According to r²SCAN, CoTeSe [P213] has a net spin moment of 0.33 μ_B/atom.

At the r2SCAN+U level, CuPdO3 [P-1] shows a net spin moment of 0.00 μ_B/atom.

According to r2SCAN+rVV10, Cs5La2Th10Ga30 [P6/mmm] has a net spin moment of 0.00 μ_B/atom.

At the r²SCAN level, pyrite-type PdS2 shows a net spin moment of 0.00 μ_B/atom.

According to HISS, VMo2Se2Te4 [P3m1] has a net spin moment of 0.11 μ_B/atom.

According to r²SCAN, Li4Ag3CaF12 [Im-3] has a net spin moment of 0.15 μ_B/atom.

According to r2SCAN+rVV10, Hg2SnSe4 [I-4] has a net spin moment of 0.00 μ_B/atom.

According to r²SCAN, Ag6PdF8 [P-31m] has a net spin moment of 0.00 μ_B/atom.

According to LDA+U, KGdTe2 [R-3m] has a net spin moment of 1.75 μ_B/atom.

At the r2SCAN+rVV10 level, LiGe2Te3 [C2/m] shows a net spin moment of 0.00 μ_B/atom.

According to r²SCAN, Cu8HfTi15O40 [P1] has a net spin moment of 0.00 μ_B/atom.

At the GGA-PBEsol level, CoAuAgSn2 [P3m1] shows a net spin moment of 0.03 μ_B/atom.

At the r2SCAN+rVV10 level, Li2Ba2USe5 [C2/m] shows a net spin moment of 0.00 μ_B/atom.

At the r2SCAN+rVV10 level, Rb4Pu3HfS8 [R-3m] shows a net spin moment of 1.00 μ_B/atom.

At the r2SCAN+U level, Y3GaO6 [R-3] shows a net spin moment of 0.00 μ_B/atom.

According to r2SCAN+U, KCuP3O9 [P1] has a net spin moment of 0.07 μ_B/atom.

According to r²SCAN, SrRu2Zn2B [P4/mmm] (remark: the magnetic order is undecided) has a net spin moment of 0.09 μ_B/atom.

According to r2SCAN+rVV10, LiInSe2 [R-3m] has a net spin moment of 0.00 μ_B/atom.

According to r2SCAN-L, Mg2MnPN4 [Fmm2] has a net spin moment of 0.00 μ_B/atom.

According to r2SCAN+U, Sr3NiO4 [C2/m] has a net spin moment of 0.00 μ_B/atom.

According to HSE, a thin film exposing the (010) face of TiTaO4 (roughly 11 angstroms thick, using the ordered phase's crystallographic axes, outermost oxygen atoms replaced by selenium) has a net spin moment of 0.17 μ_B/atom.

At the TASK level, Ni3SeO5 [R3] shows a net spin moment of 0.67 μ_B/atom.

According to r2SCAN+rVV10, C18H34CoN4O14 [P-1] has a net spin moment of 0.04 μ_B/atom.

At the r2SCAN+U level, CsRb2PuCl5 [Immm] shows a net spin moment of 0.67 μ_B/atom.

At the r²SCAN level, MnAlSi [P4/nmm] shows a net spin moment of 0.71 μ_B/atom.

At the PBE0 level, Al4P2I3Br3 [I-4] shows a net spin moment of 0.00 μ_B/atom.

At the r²SCAN level, WMnPt6 [P4/mmm] shows a net spin moment of 0.00 μ_B/atom.

According to r²SCAN, Ta4FeGa [P4/mcc] has a net spin moment of 0.00 μ_B/atom.

According to r²SCAN, Mn2RuSe4 [C2/m] has a net spin moment of 1.14 μ_B/atom.

At the r²SCAN level, MnPt12Zn3 [P4/mmm] shows a net spin moment of 0.26 μ_B/atom.

According to r²SCAN, LuAc2AlO6 [R-3] has a net spin moment of 0.00 μ_B/atom.

At the r2SCAN+U+rVV10 level, Cs2CuHgCl6 [I4/mmm] shows a net spin moment of 0.00 μ_B/atom.